Simulation summary

With r2SCAN, we obtain for PdFe₂O (space group Ima2) an atomization energy per atom of 4.53 eV/atom and a ρ of 7.54 g/cm³. With r²SCAN+rVV10, we obtain for Np₃YRb₄Se₈ (space group R3̄m) an atomization energy per atom of 4.61 eV/atom and a ρ of 5.83 g/cm³. Calculations on RuSrF₆ (space group C2) with r2SCAN yield an atomization energy per atom of 4.53 eV/atom and a ρ of 4.03 g/cm³. Calculations on Ca₅Sr₄Ba (space group P4/mmm) with r2SCAN yield an atomization energy per atom of 1.94 eV/atom and a ρ of 2.26 g/cm³. Calculations on MgV4Se8 (space group C2/m) with r2SCAN yield an atomization energy per atom of 4.12 eV/atom and a ρ of 5.18 g/cm³. With r²SCAN+rVV10, we obtain for U₃LiNa₃Se₈ (space group R3̄m) an atomization energy per atom of 4.46 eV/atom, a ρ of 5.93 g/cm³ and a formation energy E_f calculated with spin–orbit coupling (SOC) of -1.481 eV/atom. With AFQMC, we obtain for Ca₂Rb₂AsSb (space group P4mm) an atomization energy per atom of 2.792 eV/atom. With r2SCAN, we obtain for RbFeIO6 (space group P312) an atomization energy per atom of 3.64 eV/atom, a ρ of 4.28 g/cm³ and a formation energy E_f calculated with spin–orbit coupling (SOC) of -0.995 eV/atom.